DFT results

Within r²SCAN+rVV10, orthorhombic Ti2MnFePt4 [Cmmm] is found to have a volume of 14.5 Å³/atom.
Within DFT (r2SCAN), a random substitutional alloy of Cu2ZnSi0.75Sn0.25S4 [Pmn21] is found to have a volume of 18.4 Å³/atom.